DFT results

| Formula | Symmetry | System | Theory | Remark | Result |
|---|---|---|---|---|---|
| (100) Ag₂GeS₃ surface | Imm2 | 7.6 Å film | BEEF-vdW | - | VBM depth below vacuum 5.97 eV |
| BaSc₂Si₃O₁₀ | P2₁/m | vanadium dopant on a scandium site, in the growth that favours it most | r2SCAN with HSE06 band edges | further charges may be stable | midgap formation energy 0.46 eV |
| Ca₂(BO₃)Cl | P2₁/c | - | r2SCAN + spin-orbit coupling | - | r2SCAN band gap with spin-orbit coupling 5.33 eV |
| Bi₂Se₃ (bismuth selenide) | C2/m | native selenium interstitial (Seᵢ) | r2SCAN+rVV10 with HSE06 band edges | further charges may be stable | ZPL energy for electron capture by the -1 charge state 0.69 eV; E_rel (e⁻ capture at q = -1) 0.52 eV; mean phonon energy ħω for electron capture at q = -1 14 meV; lower bound on the Huang–Rhys factor S for electron capture in charge state -1 38.0; classical electron capture barrier for charge state -1 0.01 eV |
| CuMnCl₆ | C2/m | - | r2SCAN+U+rVV10 | - | conduction-band density-of-states effective mass 5.7 m0; N_C (300 K) 3.4e+20 cm^-3; splitting between the lowest CB and the next like-spin CB 0.17 eV; energy of the opposite-spin conduction band minimum above the CBM 1.87 eV; effective mass (holes) 3.2 m0; density-of-states mass m_d* for holes 4.3 m0 |
| Rb2LaBiS4 | P2/m | - | SevenNet-l3i5 (machine-learned potential) | - | average volume per atom 30.2 Å3/atom |
| LaCo₄Sn₃Sb₉ | P1 | - | Boltzmann equation in r2SCAN+rVV10 | - | off-diagonal share of the lattice thermal conductivity at 300 K from r2SCAN Boltzmann transport 3.87 %; κ_ph anisotropy ratio (max/min, 300 K, r2SCAN-BTE) 1.10; lattice thermal conductivity along the least conductive direction at 300 K (BTE, r2SCAN) 3.97 W/(m K); r2SCAN BTE mode-averaged phonon linewidth normalized by frequency at 300 K 0.73 %; r2SCAN BTE lattice thermal conductivity at 300 K, averaged over x, y and z 4.17 W/(m K) |
| Ca(NiₓCo₁₋ₓ)₂Ge₂ (x = 0.75) | I4/mmm | random alloy | r²SCAN | - | mixing energy -1.8 meV/atom; symmetric Margules parameter W -0.025 eV per shared site; ρ_calc 6.16 g cm⁻³; V/V_Vegard − 1 0.4 % |